Formula & Symmetry & Case & Method & Remark & Result & measured \\
\hline
49.3Al₂O₃-50.7HfO₂ glass (mol%) & - & - & r²SCAN+rVV10 & a learned potential made the glass & mass per unit volume 5.761 g cm⁻³; modulus of elasticity 153.882 GPa; average coordination number of the cations 5.145; mean bond length ⟨d⟩ 1.929 angstrom; formation energy per atom -3.411 eV/atom & - \\
rock-salt CdS & Fm-3m & +1% uniaxial strain along [110] & GW (G₀W₀@r²SCAN) & - & calculated minimum direct band gap 2.661 eV & unstrained CdS (wurtzite, P63mc): band gap 2.41 eV (direct) \\
trigonal bismuth zinc indium fluoride (BiZnInF₆) & P312, no. 149 & - & DFT-r2SCAN & - & C11 56.7 GPa; C12 54.9 GPa; C13 21.7 GPa; C33 21.8 GPa; C44 8.1 GPa; C15 -1.5 GPa & - \\
rhombohedral sodium terbium selenide (NaTbSe₂) & R3̄m, no. 166 & temperature: 600 K & r²SCAN+rVV10 & - & frequency at 50% cumulative lattice thermal conductivity for 100 nm grains 68 cm-1; frequency at 90% cumulative lattice thermal conductivity for 100 nm grains 138 cm-1 & - \\
monoclinic rubidium lanthanum tin sulfide (RbLaSnS₄) & P2₁/m, no. 11 & - & r²SCAN+rVV10 & - & conduction-band effective mass 0.90 m0 & - \\
orthorhombic intermetallic BaCo₂In₃ & Cmcm, no. 63 & - & DFT-r2SCAN & - & bulk modulus B 61 GPa & - \\
tetragonal intermetallic Ti₃NbCo₂ & P4/mmm, no. 123 & - & DFT-r2SCAN & - & C11 261 GPa; C12 92.0 GPa; C13 117 GPa; C33 203 GPa; C44 80.9 GPa; C66 47.3 GPa & - \\
Au2CdSiTe4 & I-42m & - & DFT-r2SCAN & - & volume per atom 30.9 Å³/atom & - \\
cubic intermetallic ZrAgSn & F4̄3m, no. 216 & - & PET-OMat-S (machine-learned potential) & - & lowest Γ-point phonon frequency excluding acoustic modes (imaginary reported as negative) 144.4 cm-1 & - \\
bismuthinite (bismuth(III) sulfide) & Pnma, no. 62 & substitutional Pb impurity at the Bi site, Wyckoff position 4c at (0.01, 0.25, 0.17) & r²SCAN+rVV10 with HSE06 band edges & further charges may be stable & trap level E_t − E_v (+3/+1) 0.40 eV; trap depth E_c − E_t (+3/+1) 1.58 eV; trap level E_t − E_v (+1/−1) 0.72 eV; trap depth E_c − E_t (+1/−1) 1.27 eV & - \\
hexagonal lithium gold nitride (Li₁₀AuN₃) & P6̄m2, no. 187 & - & DFT-r2SCAN & - & average net Bader charge per Li atom 0.85 e; average net Bader charge per Au atom -1.22 e; average net Bader charge per N atom -2.44 e & - \\
rhombohedral CaSiCl & R3̄m, no. 166 & - & r²SCAN+rVV10 shifted to the HSE06 gap & - & calculated absorption edge offset above E_g 1.32 eV; energy at which direct absorption first reaches 10 per micrometre 1.97 eV; direct contribution to the absorption coefficient at 589 nm 12 per μm; ideal solar conversion efficiency of a 0.5 micron thick PV cell without phonon-assisted absorption 3.6 % & - \\
orthorhombic intermetallic Ba₃Sr₂Pt & Immm, no. 71 & - & SevenNet-l3i5 (machine-learned potential) & - & heat of formation -0.33 eV/atom & - \\
tetragonal intermetallic Ca₄MgSn₃ & I4/mcm, no. 140 & - & DFT-r2SCAN & - & 3d-projected local density of states at the Fermi level per eV per calcium atom 0.55; 5s-projected local density of states at the Fermi level per eV per tin atom 0.006; 5p-projected local density of states at the Fermi level per eV per tin atom 1.40 & - \\
rhombohedral intermetallic YPd₄CuSn₂ & R3̄m, no. 166 & - & DFT-r2SCAN & - & Re(ε) at 633 nm -5.4; imaginary part of the relative permittivity at 633 nm 9.5 & - \\
tetragonal titanium iron platinum antimonide (Ti₂FePtSb₂) & I4̄2d, no. 122 & - & DFT-r2SCAN & - & C11 249 GPa; C12 113 GPa; C13 104 GPa; C33 250 GPa; C44 70.0 GPa; C66 61.2 GPa & - \\
monoclinic sodium iron chloride (NaFeCl₅) & C2/c, no. 15 & - & r²SCAN+U+rVV10 & - & volume per atom 23.3 Å³/atom & - \\
cubic intermetallic Li₂PtIn & F4̄3m, no. 216 & - & DFT-r2SCAN & - & superconducting gap Δ 0.031 meV; London penetration depth λ_L 33 nm; superconducting coherence length 4700 nm; Sommerfeld constant γ including the electron-phonon factor (1 + λ) 4.5 mJ/(K² mol of formula units); spin-summed Fermi-level DOS 0.34 per eV per atom; plasma frequency 7.2 eV & - \\
tetragonal yttrium manganese ruthenium germanide (Y₂Mn₃RuGe₄) & P4̄m2, no. 115 & - & DFT-r2SCAN & - & net magnetization 0.20 T; Fermi-level spin polarization 15 % & - \\
monoclinic intermetallic NaAu₄Ga₂ & P2₁/c, no. 14 & - & DFT-r2SCAN & - & principal EFG component V_zz at the Na site -0.31 ×10²¹ V/m²; EFG asymmetry parameter η at the Na site 0.56; unsigned quadrupole coupling constant (QCC) of Na 0.792 MHz; highest-frequency Na NQR line 0.416 MHz & - \\
hexagonal intermetallic IrAl₃ & P6₃/mmc, no. 194 & - & DFT-r2SCAN & - & Fermi-level density of states 0.22 per eV per atom & - \\
monoclinic Rb₂ThI₄Br₂ & C2/m, no. 12 & - & r²SCAN+rVV10 & - & principal EFG component V_zz at the Rb site -1.98 ×10²¹ V/m²; EFG asymmetry parameter η at the Rb site 0.07; unsigned quadrupole coupling constant (QCC) of Rb 6.41 MHz; highest-frequency Rb NQR line 3.21 MHz; principal EFG component V_zz at the Th site -15.8 ×10²¹ V/m²; EFG asymmetry parameter η at the Th site 0.24 & - \\
tetragonal yttrium palladium antimonide (Y₂Pd₉Sb) & P4/mmm, no. 123 & - & DFT-r2SCAN & metallic, and in good metals electrons carry most of the heat & bulk/shear modulus ratio 2.43; speed of sound (longitudinal) 4.67 km s⁻¹; shear sound velocity 2.41 km s⁻¹; mean acoustic wave velocity 2.70 km s⁻¹; Debye characteristic temperature 313 K; minimum lattice thermal conductivity 0.80 W m-1 K-1 & - \\
RhTeI & P21/m & - & DFT-HSE06 & - & calculated band gap 1.13 eV & - \\